Simulation summary

[r2SCAN+rVV10] monoclinic KSn₂Sb₂ (#12): volume of the conventional unit cell = 332.6 Å³, number of formula units Z = 2
[DFT (LDA)] hexagonal titanium phosphide (#194): volume of the conventional unit cell (8 atoms) = 117.7 Å³, volume per atom = 14.71 Å³